GaO(OH) (space group P21/c) by r2SCAN meta-GGA -> total magnetic moment 0.00 μB/formula unit